DFT results

When orthorhombic ZrMgBa2S5 (Cmc2_1) is calculated with r2SCAN+rVV10, the Cv (T = 50 K) is 61.2 J/(mol K), the Cv (T = 100 K) is 130.5 J/(mol K), the Cv (T = 200 K) is 189.0 J/(mol K), the Cv (T = 298 K) is 207.0 J/(mol K), the Cv (T = 600 K) is 219.6 J/(mol K) and the Cv (T = 1000 K) is 223.2 J/(mol K).
We ran r²SCAN on Sr3BiO6 (R-3) and found that its vibrational entropy at 50 K is 25 J/(mol K), its vibrational entropy at 100 K is 81 J/(mol K), its vibrational entropy at 200 K is 186 J/(mol K), its vibrational entropy at 298 K is 267 J/(mol K), its vibrational entropy at 600 K is 428 J/(mol K) and its vibrational entropy at 1000 K is 552 J/(mol K).
We ran r²SCAN on hexagonal Sn2CoNb6 (P-62m) and found that its energy above the convex hull is 104 meV/atom, its crystal binding energy relative to isolated atoms is 5.65 eV atom⁻¹, its density of states at the Fermi energy is 0.48 per eV per atom, its bare Sommerfeld coefficient is 10.26 mJ/(mol K²), its volumetric mass density is 8.64 g/cc and its energy of formation including the spin-orbit interaction is -0.119 eV atom⁻¹.
When orthorhombic Co3Zr2 (Immm) is calculated with r²SCAN, the energy above the convex hull is 100 meV/atom, the crystal binding energy relative to isolated atoms is 5.29 eV atom⁻¹, the density of states at the Fermi energy is 0.90 per eV per atom, the bare Sommerfeld coefficient is 10.60 mJ/(mol K²) and the volumetric mass density is 7.74 g/cc.